DFT results

formula; symmetry; case; theory; remark; result
CsGd2CuS4; Cmcm; -; r²SCAN+rVV10; -; "Néel point 9.8 K; mean-field transition temperature TMF 15 K; Curie–Weiss θ -19 K; bandwidth of the spin-wave dispersion 1.2 meV; fastest spin-wave speed 0.59 km/s; minimum magnon velocity v_min 0.39 km/s"
(010)-oriented TiSn3O8 surface; Immm; terminated by 2 O, with TiSn3O4 beneath, from the bulk band edges; r2SCAN; -; surface electron affinity (EA) 5.69 eV
TaNbCu3Al3; P4mm; -1.5% biaxial strain in the (001) plane; PET-OMAD-S (machine-learned potential); -; mean atomic volume 14.3 Å³ per atom
coronene (C24H12); -; -; r²SCAN+rVV10; -; ΔE(VB1–VB2) 0.00 eV
Im-3m Mo(110) deposited on Pbam Bi2Al4O9(010), lattice match 2; -; -; r²SCAN+rVV10; -; "minimum atom–atom distance between film and substrate 2.07 Å; dipole-induced potential shift at the interface 0.875 eV"
Bi12GeO20; I23; Ge on Bi's site, in the growth that favours it most; r²SCAN with HSE06 band edges; -; ΔEf(q = -1) with the Fermi energy at the VBM 3.91 eV
NaCe2TaO6; P21/c; -; HSE06; -; magnitude of the largest Ce magnetic moment within atomic spheres 0.94 μ_B
Ca3Hf2TiAs6; C2/m; -; r2SCAN; -; "wavelength of the dip in R(λ) 510 nm; dip reflectance 33 %"
Ca2Pd3O8; C2/m; -; r²SCAN shifted to the HSE06 gap; -; "refractive index in the long-wavelength limit 2.41; ε∞ 5.81; real refractive index (589 nm) 2.56; birefringence in the long-wavelength limit 0.224; 589 nm birefringence 0.254; Abbe number 11"
C14H11ClN4O2S; P-1; -; r²SCAN+rVV10; -; "conduction-band density-of-states effective mass 6.8 m₀; effective conduction band density of states (300 K) 4.4e+20 per cm³; splitting between the lowest and second-lowest conduction bands 0.06 eV; effective mass of a hole (m*h) 17 m₀; hole density-of-states effective mass 14 m₀; effective density of states at the valence band edge at 300 K 1.3e+21 per cm³"
RbBaTaS4; Pnma; (100) surface, ending in Rb over 2 S, S, Ta and BaS; r²SCAN+rVV10; -; outward displacement of the outermost Rb atoms relative to the slab centre 0.07 Å
(001)-oriented Sr2La2Cr3MoO12 surface; C2/m; terminated by half a plane of Cr, with O beneath; r²SCAN+U; -; surface energy per unit area 2.09 J m⁻²
YMgIn; P-62m; -; r²SCAN+SOC; The undoped crystal's own electrons and holes change the coefficient by 10 μV/K or more up to 10²⁰ per cm³ at 300 K, up to 10²¹ at 600 K and up to 10²¹ at 900 K, and the second set's often at heavier doping and lower temperature too. Those values, of which some even have their sign reversed, hang on the overlap, and on giving electrons and holes the same relaxation time. r2SCAN can close a real gap. HSE06 gives these bands no gap; "thermoelectric power of the undoped crystal parallel to the a axis at 300 K -2 μV K⁻¹; thermoelectric power of the undoped crystal parallel to the a axis at 600 K -10 μV K⁻¹; thermoelectric power of the undoped crystal parallel to the a axis at 900 K -15 μV K⁻¹; Sc (undoped, 300 K) -22 μV K⁻¹; Sc (undoped, 600 K) -35 μV K⁻¹; Sc (undoped, 900 K) -31 μV K⁻¹"
ScZrRuCo; F-43m; (110) surface, 4.5 Å film; HSE06; -; near-Fermi-level density of states (DOS, window half-width ≈ 0.2 eV) 0.536 states/eV per atom
moganite-type aluminum phosphate; -; at 600 K; r2SCAN; -; median speed of heat-carrying phonons 2.8 km/s
ordered Ga0.125Al0.875N; Cm; Al vacancy, site 4b at 0.33 0.25 0.17; HSE06; -; PL band width W(300 K) for electron capture by the -2 state 0.61 eV
rhombohedral tricalcium silicate; R3m; -; r2SCAN; -; "maximum longitudinal piezoelectric stress coefficient 0.70 C m⁻²; max. longitudinal piezo coefficient d 5.6 pC/N; maximum shear piezoelectric charge constant 7.4 pC/N; magnitude of the hydrostatic piezoelectric coefficient dh 1.1 pC/N; largest longitudinal open-circuit electric field per unit uniaxial stress 55.6 mV m/N; highest thickness coupling coefficient k_t² 2.8 %"
K2SnAsH; P21/m; -; r²SCAN+rVV10; -; "Vzz(H) 0.62 ×10²¹ V/m²; asymmetry parameter η of the H EFG tensor 0.09; magnitude of the H quadrupole coupling constant 0.043 MHz; highest-frequency H NQR line 0.033 MHz"
Fe5Ga; C2/m; -; r2SCAN; -; Ga magnetic moment -0.12 μ_B
C12H34Cl6O14Tb2; P-1; -; r²SCAN+rVV10; -; "nearest-neighbour H–O distance 0.98 Å; nearest-neighbour H–C distance 1.09 Å; nearest-neighbour H–Cl distance 1.97 Å; nearest-neighbour Tb–O distance 2.34 Å"
(100)-oriented WPtAu surface; P4/nmm; 9.7 Å film; r2SCAN; -; "⟨dNN⟩ 2.677 Å; extent of the slab's atomic coordinates along the surface normal 8.296 Å; minimum interatomic distance 2.570 Å"
C2H18MnN2O12S2; P-1; -; r²SCAN+U+rVV10; -; magnetic moment 0.14 μ_B/atom
NpHI2; Cm; -; r²SCAN+rVV10; -; magnetic moment 0.00 μ_B/atom
zinc-blende silicon carbide; -; Sn dopant on a Si site, in the growth that favours it most; r²SCAN with HSE06 band edges; -; ΔEf(q = 0) with the Fermi energy at the VBM 2.47 eV
GaAl2BN4; I-42m; -; vdW-DF2; -; frequency of the lowest Γ-point optical mode (negative values denote imaginary frequencies) 262.8 cm^-1
Mn5Ga2B2; Cmce; (001) surface, ending in half a plane of MnGa2 over B; r2SCAN; -; mean in-plane tensile surface stress 1.2 N/m
Pm-3m YPt3(100) deposited on Fm-3m Cu(100), lattice match 4; -; -; r²SCAN+rVV10; -; "work of separation W_sep 3.69 J m⁻²; minimum atom–atom distance between film and substrate 2.41 Å"
KSrSb; P63/mmc; -; PBEsol; -; frequency of the lowest Γ-point optical mode (negative values denote imaginary frequencies) 69.96 cm^-1
Ca2Mg3Au2Al; Cm; -; r2SCAN; -; "average Bader volume per Ca atom 15.5 Å3; average Bader volume per Mg atom 12.7 Å3; average Bader volume per Au atom 45.6 Å3; average Bader volume per Al atom 22.8 Å3"
LiFe2Br8; P-1; -; HSE06; -; calculated lowest direct bandgap 1.32 eV
FrMoF6; Immm; -; r²SCAN+U; -; mean atomic volume 31.0 Å³ per atom
ordered Sb2Se1.5Te1.5; Cm; -; PET-OMat-S+D3(BJ) (machine-learned potential); -; mean atomic volume 29.0 Å³ per atom